DFT results

crystal, symmetry, system, functional, remark, result
Ce2ThO6, "Immm, no. 71", -, DD-r2SCANH with spin-orbit coupling, -, theoretical electronic band gap 3.48 eV
potassium aluminium tetrafluoride, "P4/mmm, no. 123", -, r²SCAN, -, Vzz(K) 0.71 ×10²¹ V/m²; asymmetry parameter of the electric field gradient at K 0.00; magnitude of the K quadrupole coupling constant 1.04 MHz; position of the highest-frequency peak in the potassium NQR spectrum 0.521 MHz; Vzz(Al) -2.34 ×10²¹ V/m²; asymmetry parameter of the electric field gradient at Al 0.00
Ca2TiMoO6, "P-1, no. 2", -, r2SCAN+U, -, bandgap pressure coefficient αP -5.1 meV/GPa; theoretical slope of Eg versus the natural logarithm of volume 0.94 eV; theoretical direct-gap volume deformation potential aV 0.38 eV; fractional change in magnetic moment per fractional change in volume 0.18; bulk modulus of elasticity 185 GPa
K5AgO2S, P4/mmm, "O vacancy, in the growth that favours it most", r2SCAN+rVV10 with HSE06 band edges, -, formation energy E_f of the defect with charge +1 for a Fermi level at the top of the valence band -0.02 eV; formation energy E_f of the defect with charge 0 for a Fermi level at the top of the valence band 1.28 eV
BaTiIrO6, "P312, no. 149", at 300 K, r²SCAN, -, phonon frequency below which 50% of the heat is carried 47 cm-1; phonon frequency below which 90% of the heat is carried 134 cm-1
CaGe(BO3)2, "R-3, no. 148", Al dopant on a Ge site (Al_Ge), r2SCAN with HSE06 band edges, further charges may be stable, FWHM at 300 K of the luminescence from electron capture by a centre of charge 0 0.86 eV
Zr3ReAl3Si2, "P-62m, no. 189", -, r²SCAN, -, V/N 17.3 Å³/atom
Na3UF7, "Cm, no. 8", -, r2SCAN+U shifted to the HSE06 gap, -, "n(589 nm) at 19° from the a axis 1.43; n (λ = 589 nm, E at 11° to b) 1.44; n (λ = 589 nm, E at 18° to c) 1.45"